Ag2Ga5 (C2/m)
functional: r2SCAN
E_hull: 114 meV/atom
atomization energy per atom: 2.74 eV atom⁻¹
density of states at the Fermi level: 0.33 per eV per atom
unrenormalised electronic heat capacity coefficient: 5.46 mJ/(mol K²)
crystallographic density Dx: 7.56 g/cm³

V3NiIr2Ga2Al (Amm2)
functional: r2SCAN
E_hull: 102 meV/atom
atomization energy per atom: 5.20 eV atom⁻¹
density of states at the Fermi level: 0.44 per eV per atom
unrenormalised electronic heat capacity coefficient: 9.36 mJ/(mol K²)
crystallographic density Dx: 10.35 g/cm³
heat of formation with spin-orbit effects included: -0.510 eV atom⁻¹

Ca2ZrIr3 (P63/mmc)
functional: r2SCAN
E_hull: 0.0 meV/atom
atomization energy per atom: 5.85 eV atom⁻¹
density of states at the Fermi level: 0.81 per eV per atom
unrenormalised electronic heat capacity coefficient: 11.40 mJ/(mol K²)
crystallographic density Dx: 10.69 g/cm³
heat of formation with spin-orbit effects included: -0.634 eV atom⁻¹

Th2AsI2 (P-3m1)
functional: r²SCAN+rVV10
E_hull: 0.0 meV/atom
atomization energy per atom: 5.15 eV atom⁻¹
density of states at the Fermi level: 0.44 per eV per atom
unrenormalised electronic heat capacity coefficient: 5.15 mJ/(mol K²)
crystallographic density Dx: 7.76 g/cm³
heat of formation with spin-orbit effects included: -1.408 eV atom⁻¹

La4GeAs2Se (P2/m)
functional: r²SCAN+rVV10
E_hull: 14 meV/atom
atomization energy per atom: 5.48 eV atom⁻¹
density of states at the Fermi level: 0.13 per eV per atom
unrenormalised electronic heat capacity coefficient: 2.48 mJ/(mol K²)
crystallographic density Dx: 6.04 g/cm³

URh6Si4 (P-6m2)
functional: r2SCAN
E_hull: 0.0 meV/atom
atomization energy per atom: 6.12 eV atom⁻¹
density of states at the Fermi level: 0.33 per eV per atom
unrenormalised electronic heat capacity coefficient: 8.5 mJ/(mol K²)
crystallographic density Dx: 10.1 g/cm³
heat of formation with spin-orbit effects included: -0.961 eV atom⁻¹

ZrAgIn (P-6m2)
functional: r2SCAN
E_hull: 47 meV/atom
atomization energy per atom: 3.90 eV atom⁻¹
density of states at the Fermi level: 0.66 per eV per atom
unrenormalised electronic heat capacity coefficient: 4.65 mJ/(mol K²)
crystallographic density Dx: 8.46 g/cm³

ZrTiZn6 (P-6m2)
functional: r2SCAN
E_hull: 36 meV/atom
atomization energy per atom: 2.65 eV atom⁻¹
density of states at the Fermi level: 0.53 per eV per atom
unrenormalised electronic heat capacity coefficient: 10.08 mJ/(mol K²)
crystallographic density Dx: 7.22 g/cm³

Ti2NbB6 (P6/mmm)
functional: r2SCAN
E_hull: 0.0 meV/atom
atomization energy per atom: 6.89 eV atom⁻¹
density of states at the Fermi level: 0.22 per eV per atom
unrenormalised electronic heat capacity coefficient: 4.68 mJ/(mol K²)
crystallographic density Dx: 5.34 g/cm³

Y3Co4Ga2 (C2/m)
functional: r2SCAN
E_hull: 94 meV/atom
atomization energy per atom: 4.41 eV atom⁻¹
density of states at the Fermi level: 0.54 per eV per atom
unrenormalised electronic heat capacity coefficient: 11.43 mJ/(mol K²)
crystallographic density Dx: 6.48 g/cm³

Cr5Mn (C2/m)
functional: r2SCAN
E_hull: 26 meV/atom
atomization energy per atom: 3.42 eV atom⁻¹
density of states at the Fermi level: 0.55 per eV per atom
unrenormalised electronic heat capacity coefficient: 7.68 mJ/(mol K²)
crystallographic density Dx: 6.55 g/cm³

Ti2Au2C (R-3m)
functional: r2SCAN
E_hull: 64 meV/atom
atomization energy per atom: 5.39 eV atom⁻¹
density of states at the Fermi level: 0.34 per eV per atom
unrenormalised electronic heat capacity coefficient: 4.05 mJ/(mol K²)
crystallographic density Dx: 11.34 g/cm³
heat of formation with spin-orbit effects included: -0.624 eV atom⁻¹

Ba3Mg2Ag2Au4 (P-3m1)
functional: r2SCAN
E_hull: 56 meV/atom
atomization energy per atom: 3.19 eV atom⁻¹
density of states at the Fermi level: 0.32 per eV per atom
unrenormalised electronic heat capacity coefficient: 8.2 mJ/(mol K²)
crystallographic density Dx: 7.68 g/cm³
heat of formation with spin-orbit effects included: -0.554 eV atom⁻¹

BaAg2AsSe4 (I222)
functional: r²SCAN+rVV10
E_hull: 86 meV/atom
atomization energy per atom: 3.46 eV atom⁻¹
density of states at the Fermi level: 0.51 per eV per atom
unrenormalised electronic heat capacity coefficient: 9.68 mJ/(mol K²)
crystallographic density Dx: 5.77 g/cm³

HfTeSe (P2_1/m)
functional: r²SCAN+rVV10
E_hull: 10 meV/atom
atomization energy per atom: 5.22 eV atom⁻¹
density of states at the Fermi level: 0.016 per eV per atom
unrenormalised electronic heat capacity coefficient: 0.12 mJ/(mol K²)
crystallographic density Dx: 7.45 g/cm³
heat of formation with spin-orbit effects included: -1.250 eV atom⁻¹

Ba5SrPd (Immm)
functional: r2SCAN
E_hull: 48 meV/atom
atomization energy per atom: 2.47 eV atom⁻¹
density of states at the Fermi level: 0.76 per eV per atom
unrenormalised electronic heat capacity coefficient: 12.46 mJ/(mol K²)
crystallographic density Dx: 3.66 g/cm³